β-MgPd3 [Pm-3m] | PET-MAD-S 1.6 (machine-learned potential) | conventional cell volume (4 atoms): 60.63 Å³
InGaZnO4 [R3m] | PET-OMat-S (machine-learned potential) | volume of the conventional unit cell (hexagonal axes, Z = 3): 255.7 Å³ | volume per atom: 12.18 Å³
monoclinic Sc8SnSi7O28 [Cm] | r2SCAN0 | unit cell volume: 1027 Å³ | number of formula units Z: 2
Mn5FeAu2N2 [I4/mmm] | DFT (PBEsol) | volume of the conventional unit cell (20 atoms): 237.4 Å³ | volume per atom: 11.87 Å³
cubic TaMnCoAl [F-43m] | GAM | unit cell volume (Z = 4): 207.4 Å³
trigonal Ba3CaFe2Se9 [P3m1] | DFT (PBEsol) (remark: not the ground state) | unit-cell volume: 399.9 Å³ | number of formula units Z: 1
Fe3MnPtNi [P3m1] | MACE-MPA-0 (machine-learned potential) | unit cell volume: 75.57 Å³ | number of atoms in the cell: 6 | volume per atom: 12.60 Å³
orthorhombic Ho2(SO4)3 [Pbcn] | r2SCAN meta-GGA | unit cell volume: 1091 Å³ | number of formula units Z: 4 | volume per atom: 16.05 Å³
Ni4TeS7 [R3] | r2SCAN meta-GGA | volume of the conventional unit cell (hexagonal axes, 36 atoms): 592.2 Å³
hexagonal DyCuGe [P6_3mc] | r2SCAN meta-GGA | cell volume: 112.3 Å³ | number of formula units Z: 2
hexagonal Tb5ZrN6 [P6_3/mmc] | r2SCAN meta-GGA | unit cell volume (Z = 2): 344.9 Å³ | volume per atom: 14.37 Å³
Sn [P63/mmc] | DFT (PBE) | unit cell volume (8 atoms): 294.1 Å³